SrZnZr2N4 (Cmcm) was studied in r2SCAN, where its rms displacement of Zr along the a axis at 298 K equals 0.072 Å, its u_rms(Zr) along b at 298 K equals 0.076 Å, its 298 K rms displacement ⟨u_c²⟩^(1/2) of zirconium atoms equals 0.066 Å, its rms displacement of N along the a axis at 298 K equals 0.071 Å, its u_rms(N) along b at 298 K equals 0.073 Å and its 298 K rms displacement ⟨u_c²⟩^(1/2) of nitrogen atoms equals 0.077 Å.

Within r2SCAN, InAsF₆ (R3̄) is found to have a 298 K rms displacement ⟨u_c²⟩^(1/2) of indium atoms of 0.225 Å, an rms displacement of In perpendicular to c at 298 K of 0.253 Å, a 298 K rms displacement ⟨u_c²⟩^(1/2) of arsenic atoms of 0.195 Å, an rms displacement of As perpendicular to c at 298 K of 0.144 Å, a 298 K rms displacement ⟨u_c²⟩^(1/2) of fluorine atoms of 0.256 Å and an rms displacement of F perpendicular to c at 298 K of 0.199 Å.

Within r2SCAN, CaZn2TeO6 (R3) is found to have a 298 K rms displacement ⟨u_c²⟩^(1/2) of oxygen atoms of 0.102 Å and an rms displacement of O perpendicular to c at 298 K of 0.088 Å.

Within r2SCAN, NaYGeO4 (Pnma) is found to have an rms displacement of Ge along the a axis at 298 K of 0.068 Å, a u_rms(Ge) along b at 298 K of 0.075 Å, a 298 K rms displacement ⟨u_c²⟩^(1/2) of germanium atoms of 0.067 Å, an rms displacement of O along the a axis at 298 K of 0.088 Å, a u_rms(O) along b at 298 K of 0.093 Å and a 298 K rms displacement ⟨u_c²⟩^(1/2) of oxygen atoms of 0.086 Å.

Within r2SCAN, GeIrTe (P2₁/c) is found to have an rms displacement of Te along the a axis at 298 K of 0.061 Å, a u_rms(Te) along b at 298 K of 0.059 Å and a 298 K rms displacement ⟨u_c²⟩^(1/2) of tellurium atoms of 0.061 Å.

RuGdO₄ (C2/c) was studied in r2SCAN, where its rms displacement of Gd along the a axis at 298 K equals 0.065 Å, its u_rms(Gd) along b at 298 K equals 0.066 Å, its 298 K rms displacement ⟨u_c²⟩^(1/2) of gadolinium atoms equals 0.069 Å, its rms displacement of Ru along the a axis at 298 K equals 0.055 Å, its u_rms(Ru) along b at 298 K equals 0.058 Å and its 298 K rms displacement ⟨u_c²⟩^(1/2) of ruthenium atoms equals 0.051 Å.

Within r²SCAN+rVV10, Ge4SeS3 (P-1) is found to have an rms displacement of S along the a axis at 298 K of 0.115 Å, a u_rms(S) along b at 298 K of 0.115 Å and a 298 K rms displacement ⟨u_c²⟩^(1/2) of sulfur atoms of 0.114 Å.

Within r2SCAN, Na2Zn(OH)4 (P21/c) is found to have an rms displacement of O along the a axis at 298 K of 0.126 Å, a u_rms(O) along b at 298 K of 0.127 Å, a 298 K rms displacement ⟨u_c²⟩^(1/2) of oxygen atoms of 0.128 Å, an rms displacement of H along the a axis at 298 K of 0.196 Å, a u_rms(H) along b at 298 K of 0.168 Å and a 298 K rms displacement ⟨u_c²⟩^(1/2) of hydrogen atoms of 0.182 Å.

Within r²SCAN+rVV10, Zr2Se3S3 (Pm) is found to have an rms displacement of S along the a axis at 298 K of 0.104 Å, a u_rms(S) along b at 298 K of 0.102 Å and a 298 K rms displacement ⟨u_c²⟩^(1/2) of sulfur atoms of 0.111 Å.

Within r2SCAN, GaBiCaB₂O₇ (Cmm2) is found to have an rms displacement of O along the a axis at 298 K of 0.088 Å, a u_rms(O) along b at 298 K of 0.080 Å and a 298 K rms displacement ⟨u_c²⟩^(1/2) of oxygen atoms of 0.075 Å.

Within r2SCAN, Cu₂Na₂Si₄O₁₁ (P1̄) is found to have an rms displacement of Na along the a axis at 298 K of 0.110 Å, a u_rms(Na) along b at 298 K of 0.115 Å, a 298 K rms displacement ⟨u_c²⟩^(1/2) of sodium atoms of 0.163 Å, an rms displacement of Cu along the a axis at 298 K of 0.079 Å, a u_rms(Cu) along b at 298 K of 0.075 Å and a 298 K rms displacement ⟨u_c²⟩^(1/2) of copper atoms of 0.094 Å.

Within r²SCAN+rVV10, MgInAlSe4 (I-4) is found to have a 298 K rms displacement ⟨u_c²⟩^(1/2) of magnesium atoms of 0.135 Å, an rms displacement of Mg perpendicular to c at 298 K of 0.120 Å, a 298 K rms displacement ⟨u_c²⟩^(1/2) of indium atoms of 0.120 Å, an rms displacement of In perpendicular to c at 298 K of 0.113 Å, a 298 K rms displacement ⟨u_c²⟩^(1/2) of aluminum atoms of 0.105 Å and an rms displacement of Al perpendicular to c at 298 K of 0.119 Å.